First-principles data

Within PET-OMat-S (machine-learned potential), NiCo3Si8 (Cmmm, #65) is found to have a cell volume of 308.4 Å³ and a number of atoms in the cell of 24.
ThOTe (P4/nmm, #129) was studied in HSE06, where its volume of the unit cell equals 146.7 Å³ and its number of formula units Z equals 2.
CeTi7O16 (Cm) was studied in r2SCAN, where its unit-cell volume (Z = 2) equals 579.8 Å³.
CoPt3 (Pm-3m, #221) was studied in PET-OMat-S (machine-learned potential), where its unit cell volume equals 58.52 Å³ and its number of atoms in the cell equals 4.